Calculated properties

Calculations on LiAg(BF₄)₂ in No. 164 with DFT (r2SCAN) yield an E_hull of 4 meV per atom, a cohesive energy of 4.83 eV/atom and a density ρ of 3.35 g/cm³.

With DFT (r2SCAN), we obtain for Nb₃Al₂N in No. 213 a mean linear CTE at room temperature of 6.7 ppm/K, a mean coefficient of linear thermal expansion from 300 to 1000 K of 7.6 ppm/K, a direction-averaged linear thermal expansivity at room temperature from a full quasi-harmonic calculation of 6.9 ppm/K, an electronic contribution to the CTE of 0.1 ppm/K, a mean Gruneisen coefficient γ(300 K) of 1.67 and a thermal pressure coefficient γV at room temperature of 4.1 MPa/K.

With MS-B86bl, we obtain for the (10-10) surface of Sc6PtSe2 in P-62m (19.4 Å film) (remark: doubtful: it includes the strain energy of another functional's geometry) a γ_surf of 0.67 J/m².

Calculations on the SrSiS₃(100) surface in No. 12 (Sr termination above 2 S, from the bulk band edges) with DFT (r2SCAN) yield a surface EA of 3.16 eV.

With DFT (r2SCAN), we obtain for Pd₈BiTe₂ in No. 12 an unscreened intraband plasma energy of 3.46 eV, a lowest principal unscreened plasma frequency of 2.89 eV, a localised surface plasmon Q factor (−ε1/ε2) for 633 nm light of 0.27, an αs (opaque sample) of 38 %, a VLT (10 nm film) of 26 % and a width of the hyperbolic frequency range of 0.00 eV.

Calculations on Ba₃CeRu₂O₉ in No. 194 with DFT (r2SCAN) yield a largest spin magnetic moment in an atom-centered sphere of 0.78 μ_B, an average spin splitting in the highest 1 eV of occupied states of 0.001 eV, an average spin splitting in the lowest 1 eV of unoccupied states of 0.001 eV and a ΔE (lowest non-altermagnetic order minus lowest altermagnetic order) of -6.5 meV per magnetic atom.

Calculations on PuOCl in R-3m with r²SCAN+rVV10 shifted to the HSE06 gap yield a RI at 589 nm (polarization ⊥ c) of 2.20 and a refractive index for 589 nm light polarised parallel to the c-axis of 1.97.

With DFT (PBEsol), we obtain for Au₂SiTe₃ in No. 8 an Au-site bond length averaged over the 4 nearest neighbours of 2.691 Å.

With B1WC, we obtain for KLiCdS2 in I-4m2 (on the lattice of KLiZnS2) a computed min. direct gap of 3.253 eV.

With DFT (r2SCAN), we obtain for ZrGeAs in No. 129 a plasma energy of 5.10 eV, an RMS Fermi velocity of 7.95 ×10⁵ m/s, a product of electrical resistivity ρ and carrier mean free path λ of 16.0 ×10⁻¹⁶ Ω m², a smallest principal plasma frequency of 2.35 eV, a maximum Drude plasma frequency of 6.03 eV and a ρ × λ (best axis) of 11.7 ×10⁻¹⁶ Ω m².

Calculations on Rb3Ce2MgS6 in C2/m with r²SCAN+rVV10 yield a principal component of the electric field gradient at the magnesium site of 0.18 ×10²¹ V/m², an electric field gradient asymmetry η at the magnesium nucleus of 0.12, a Mg NQCC (absolute value) of 0.864 MHz and a frequency of the uppermost Mg NQR line of 0.258 MHz.

With DFT (r2SCAN), we obtain for LaY3Sc4O12 in Pm (at 600 K) a 50% thermal conductivity accumulation frequency at 100 nm grain size of 69 1/cm and a 90% thermal conductivity accumulation frequency at 100 nm grain size of 354 1/cm.

With r²SCAN+rVV10, we obtain for 1T-platinum(IV) sulfide a computed slope of the minimum direct gap vs. ln(V/V0) of 3.38 eV and a bulk modulus under hydrostatic loading of 23.7 GPa.

Calculations on ReW on amorphous Al2O3 with r²SCAN with HSE06 band edges (remark: a learned potential made the glass; doubtful) yield a Schottky barrier Φp of 4.336 eV.

With DFT (r2SCAN), we obtain for Zr₂Pt₃ in No. 139 a density of states within about 0.2 eV of the Fermi energy of 0.477 states/eV per atom.

Calculations on Y2Au3Zn4Al in P-4m2 with DFT (r2SCAN) (remark: metallic, and in good metals electrons carry most of the heat) yield a ratio of bulk to shear moduli (K/G) of 4.55, a compressional wave velocity of 3.75 km/s, a transverse elastic wave velocity vt of 1.55 km/s, a Debye velocity of 1.75 km/s, a TD of 196 K and a minimum lattice thermal conductivity of 0.54 W/mK.

Calculations on the gamma titanium aluminide(110) surface with r²SCAN+rVV10 yield a γ_surf of 1.98 J/m².

Calculations on MgGa₆Sn₂ in No. 12 with DFT (r2SCAN) yield a V/N of 20.4 Å3/atom.

With DFT (r2SCAN), we obtain for V2W3Mo in C2/m a L* of 80, a CIE 1976 a* coordinate of 2, a CIE 1976 b* coordinate of 1 and a C* (CIELAB color) of 2.

With HLE17, we obtain for CSi₇ in No. 8 a computed bandgap energy of 0.24 eV.

Calculations on GaRhSe3 in Pnma (at 600 K) with r²SCAN+rVV10 yield a median velocity of phonons carrying heat along the worst-conducting direction of 1.3 km/s and a median lifetime of the phonons responsible for heat conduction along the hardest heat-flow direction of 40 ps.

Calculations on LiBiI4 in P2/m with r²SCAN+D4 yield a computed bandgap energy of 2.13 eV.

Calculations on CaTiO3 in R-3 with RS-DDH yield a computed bandgap energy of 6.02 eV. As measured, CaTiO3 (orthorhombic, Pnma) has a band gap of 3.6 eV.

With DFT (r2SCAN), we obtain for RuPtGa₂ in No. 123 a Ru 4d orbital occupancy per atom of 7.5, a normalized first moment of the occupied Ru 4d projected density of states about EF of -2.72 eV, a Pt 5d orbital occupancy per atom of 9.0, a normalized first moment of the occupied Pt 5d projected density of states about EF of -4.39 eV, a Ga 4s orbital occupancy per atom of 1.0 and a normalized first moment of the occupied Ga 4s projected density of states about EF of -8.30 eV.